DFT results

Crystal  Symmetry  System  experiment  Theory  Remark  Result
IrZn2  Cmcm  193Ir Mössbauer spectrum  -  r2SCAN  -  isomer shift against Ir metal (Ir) -0.81 mm/s
LaNiZn2Ga  Imm2  -  -  r2SCAN  metallic, and in good metals electrons carry most of the heat  bulk over shear modulus 5.07; longitudinal sound speed 3.90 km/s; transverse sound speed 1.54 km/s; mean sound speed 1.75 km/s; Debye temperature 197 K; minimum lattice thermal conductivity 0.56 W/(m K)
K2SnCl4·H2O  Pnma  -  -  r2SCAN  -  mean Bader charge (K) 0.87 e; mean Bader charge (Sn) 1.29 e; mean Bader charge (O) -1.24 e; mean Bader charge (H) 0.60 e; mean Bader charge (Cl) -0.75 e
B2 Co3 Mg1  P6/mmm  -  -  r2SCAN  -  unscreened plasma energy of free electrons 3.87 eV; least unscreened plasma energy over polarisations 3.61 eV; lowest plasmon 16.87 eV; plasmonic quality −ε1/ε2 at 633 nm 0.21; sunlight absorbed by an opaque piece 47 %; daylight through a 10 nm film 38 %
In4 La3 Mg7  C2/m  -  -  r2SCAN  -  mean Bader charge (La) 1.26 e; mean Bader charge (Mg) 1.02 e; mean Bader charge (In) -2.73 e
Au1 O2 Sc1  R-3m  chromium on the scandium site  -  r2SCAN, against HSE06's band edges  -  defect's acceptor level, above the valence-band top 2.84 eV; defect's deepest level, from the nearer band edge 0.12 eV
AgGa3Sn  P21/m  -  -  r2SCAN  -  states at Fermi level with spin-orbit coupling 0.39 per eV per atom
Y2Ni3Zn  Fmmm  -  -  r2SCAN  -  magnetisation 0.050 T; spin polarisation at Fermi level -12 %
C5 N1 Sc12  C2/m  -  -  r2SCAN  -  magnetisation 0.018 T; spin polarisation at Fermi level 2 %
Ir1 Sr6 Zn2  P21/c  -  -  r2SCAN  -  calculated band gap 0.0 eV
C3 Ge3 Mo2 V4  C2/c  -  -  r2SCAN  -  field gradient Vzz (Mo) 1.56 ×10²¹ V/m²; field gradient's asymmetry (Mo) 0.66; quadrupole coupling size (Mo) 0.829 MHz; highest NQR line (Mo) 0.232 MHz
Ge4Se3S  Pmn21  -  -  HSE06  -  volume 23 Å³/atom
Al2 Mg1 O6 Ti1  R3  -2.4% uniaxial strain along [0001]  -  rigid-ion Morse (force field)  -  lowest optical phonon at the zone centre (negative if imaginary) 237.5 cm⁻¹
Tl5Se2I  I4/mcm  -  formation enthalpy = -345.3 kJ/mol (298 K, EMF)  r2SCAN+rVV10  -  energy above hull 0.0 meV/atom; cohesive energy 2.84 eV/atom; density 8.54 g/cm³; formation energy with spin-orbit coupling -0.439 eV/atom
(111) Co3 Ni1 surface  Pm-3m  8.0 Å film  -  HSE06  doubtful: the cells may be in different spin or electronic states, so their differences needn't come from the stated change  work function 4.5 eV
TaC(100)–monolayer BiOBr interface  -  -  -  r2SCAN+rVV10  -  unrelaxed work of separation 0.473 J/m²; spacing 3.196 Å; work function of the contact 3.597 eV; change of vacuum level on adding the sheet 0.648 eV